DFT results

r2SCAN+rVV10 run on Pd3As2S8 (P-3m1) finished: elastic stiffness constant C11 = 31.8 GPa, elastic stiffness constant C12 = 11.6 GPa, elastic stiffness constant C13 = 16.3 GPa, elastic stiffness constant C33 = 37.8 GPa, elastic stiffness constant C44 = 14.3 GPa, elastic stiffness constant C14 = 1.9 GPa
r2SCAN run on tetragonal YAl2Sn (P4/mmm, tetragonal) finished: elastic stiffness constant C11 = 105 GPa, elastic stiffness constant C12 = 62.0 GPa, elastic stiffness constant C13 = 51.4 GPa, elastic stiffness constant C33 = 93.2 GPa, elastic stiffness constant C44 = 32.5 GPa, elastic stiffness constant C66 = 29.9 GPa
r2SCAN run on triclinic ordered Cs0.5Li3.5P2O7 (P-1, triclinic) finished: elastic stiffness constant C44 = 33.4 GPa, elastic stiffness constant C55 = 33.4 GPa, elastic stiffness constant C66 = 31.5 GPa, elastic stiffness constant C14 = 1.9 GPa, elastic stiffness constant C15 = -13.7 GPa, elastic stiffness constant C16 = 5.4 GPa
r2SCAN+U run on monoclinic LaCrO4 (lanthanum chromate(V)) (P21/c, monoclinic) finished: elastic stiffness constant C44 = 39.4 GPa, elastic stiffness constant C55 = 29.8 GPa, elastic stiffness constant C66 = 35.7 GPa, elastic stiffness constant C15 = 4.5 GPa, elastic stiffness constant C25 = -7.0 GPa, elastic stiffness constant C35 = -0.2 GPa
r2SCAN run on tetragonal CaPd5Au2 (I4/mmm, tetragonal) finished: elastic stiffness constant C11 = 206 GPa, elastic stiffness constant C12 = 84.6 GPa, elastic stiffness constant C13 = 130 GPa, elastic stiffness constant C33 = 172 GPa, elastic stiffness constant C44 = 69.6 GPa, elastic stiffness constant C66 = 32.7 GPa
r2SCAN run on orthorhombic Y2IrPtSi4 (Amm2, orthorhombic) finished: elastic stiffness constant C44 = 63.1 GPa, elastic stiffness constant C55 = 61.9 GPa, elastic stiffness constant C66 = 48.6 GPa
r2SCAN run on Sc2Pd2Ga (C2/c) finished: elastic stiffness constant C46 = 6.8 GPa
r2SCAN+rVV10 run on monoclinic C8H8CuN6O4 (P21/c, monoclinic) finished: elastic stiffness constant C44 = 5.1 GPa, elastic stiffness constant C55 = 9.6 GPa, elastic stiffness constant C66 = 5.4 GPa, elastic stiffness constant C15 = 7.1 GPa, elastic stiffness constant C25 = -2.9 GPa, elastic stiffness constant C35 = -9.4 GPa
r2SCAN run on monoclinic ScTi5N4 (C2/m, monoclinic) finished: elastic stiffness constant C11 = 417 GPa, elastic stiffness constant C12 = 103 GPa, elastic stiffness constant C13 = 122 GPa, elastic stiffness constant C22 = 433 GPa, elastic stiffness constant C23 = 92.5 GPa, elastic stiffness constant C33 = 366 GPa
r2SCAN run on orthorhombic RhPtZnIn (Pmmm, orthorhombic) finished: elastic stiffness constant C11 = 223 GPa, elastic stiffness constant C12 = 161 GPa, elastic stiffness constant C13 = 158 GPa, elastic stiffness constant C22 = 258 GPa, elastic stiffness constant C23 = 119 GPa, elastic stiffness constant C33 = 261 GPa
r2SCAN run on orthorhombic ScRuPtAl (Pmmm, orthorhombic) finished: elastic stiffness constant C44 = 125 GPa, elastic stiffness constant C55 = 98.8 GPa, elastic stiffness constant C66 = 79.4 GPa
r2SCAN run on tetragonal LaCo2B2 (I4/mmm, tetragonal) finished: elastic stiffness constant C11 = 305 GPa, elastic stiffness constant C12 = 93.3 GPa, elastic stiffness constant C13 = 82.7 GPa, elastic stiffness constant C33 = 199 GPa, elastic stiffness constant C44 = 68.0 GPa, elastic stiffness constant C66 = 135 GPa
r2SCAN run on tetragonal BaFe2Se4 (I4/m, tetragonal) finished: elastic stiffness constant C11 = 44.2 GPa, elastic stiffness constant C12 = 26.0 GPa, elastic stiffness constant C13 = 10.6 GPa, elastic stiffness constant C33 = 61.6 GPa, elastic stiffness constant C44 = 12.8 GPa, elastic stiffness constant C66 = 20.5 GPa
r2SCAN+rVV10 run on C14H32Br6P2Se (P-1) finished: elastic stiffness constant C11 = 29.1 GPa, elastic stiffness constant C12 = 7.5 GPa, elastic stiffness constant C13 = 7.4 GPa, elastic stiffness constant C22 = 20.1 GPa, elastic stiffness constant C23 = 8.5 GPa, elastic stiffness constant C33 = 35.8 GPa
r2SCAN run on La2WN4 (Fddd) finished: elastic stiffness constant C11 = 185 GPa, elastic stiffness constant C12 = 61.3 GPa, elastic stiffness constant C13 = 87.4 GPa, elastic stiffness constant C22 = 195 GPa, elastic stiffness constant C23 = 68.2 GPa, elastic stiffness constant C33 = 277 GPa
r2SCAN+rVV10 run on triclinic C21H18O7 (P1, triclinic) finished: elastic stiffness constant C45 = 2.1 GPa, elastic stiffness constant C46 = 1.4 GPa, elastic stiffness constant C56 = 2.1 GPa
r2SCAN run on triclinic Rb2Rh(NO3)5·H2O (P-1, triclinic) finished: elastic stiffness constant C11 = 27.4 GPa, elastic stiffness constant C12 = 10.3 GPa, elastic stiffness constant C13 = 10.3 GPa, elastic stiffness constant C22 = 23.9 GPa, elastic stiffness constant C23 = 13.5 GPa, elastic stiffness constant C33 = 21.1 GPa
r2SCAN run on Hf4SnC2P (P-6m2) finished: elastic stiffness constant C11 = 310 GPa, elastic stiffness constant C12 = 80.4 GPa, elastic stiffness constant C13 = 96.0 GPa, elastic stiffness constant C33 = 324 GPa, elastic stiffness constant C44 = 121 GPa
r2SCAN run on tetragonal V4Zn (I4/mmm, tetragonal) finished: elastic stiffness constant C11 = 203 GPa, elastic stiffness constant C12 = 126 GPa, elastic stiffness constant C13 = 101 GPa, elastic stiffness constant C33 = 170 GPa, elastic stiffness constant C44 = 45.6 GPa, elastic stiffness constant C66 = 81.4 GPa
r2SCAN+rVV10 run on C24H24O2S6 (P-1) finished: elastic stiffness constant C44 = 5.7 GPa, elastic stiffness constant C55 = 9.2 GPa, elastic stiffness constant C66 = 6.3 GPa, elastic stiffness constant C14 = -1.2 GPa, elastic stiffness constant C15 = -7.9 GPa, elastic stiffness constant C16 = 0.0 GPa
r2SCAN run on CrRhPt (C2/m) finished: elastic stiffness constant C44 = 89.1 GPa, elastic stiffness constant C55 = 145 GPa, elastic stiffness constant C66 = 144 GPa, elastic stiffness constant C15 = -18.2 GPa, elastic stiffness constant C25 = 15.8 GPa, elastic stiffness constant C35 = -1.9 GPa
r2SCAN+rVV10 run on orthorhombic C3H10Cd2N2Se2 (Cmc21, orthorhombic) finished: elastic stiffness constant C11 = 50.3 GPa, elastic stiffness constant C12 = 21.3 GPa, elastic stiffness constant C13 = 18.6 GPa, elastic stiffness constant C22 = 33.6 GPa, elastic stiffness constant C23 = 10.0 GPa, elastic stiffness constant C33 = 41.9 GPa
r2SCAN run on orthorhombic HfAsSe (Immm, orthorhombic) finished: elastic stiffness constant C11 = 174 GPa, elastic stiffness constant C12 = 35.0 GPa, elastic stiffness constant C13 = 64.7 GPa, elastic stiffness constant C22 = 280 GPa, elastic stiffness constant C23 = 51.5 GPa, elastic stiffness constant C33 = 193 GPa
r2SCAN+U run on Mn3OF5 (C2/m) finished: elastic stiffness constant C11 = 168 GPa, elastic stiffness constant C12 = 48.0 GPa, elastic stiffness constant C13 = 105 GPa, elastic stiffness constant C22 = 177 GPa, elastic stiffness constant C23 = 54.0 GPa, elastic stiffness constant C33 = 175 GPa